{"formula": "Mo2SnC", "sg": "R3m", "xc": "PBEsol", "conventional cell volume (hexagonal axes) [Å³]": 173.5, "number of atoms in the cell": 12, "volume per atom [Å³]": 14.46}
{"formula": "TlCu(CO3)(OH)", "sg": "P63/m", "xc": "r2SCAN+rVV10", "conventional cell volume (Z = 6) [Å³]": 609.6}
{"formula": "MgPb4S5", "sg": "R-3m", "xc": "PBEsol", "conventional cell volume (hexagonal axes, 30 atoms) [Å³]": 721.2}
{"formula": "Cu3Ga5Lu2", "sg": "P-4m2", "xc": "r2SCAN", "conventional cell volume (Z = 1) [Å³]": 167.1}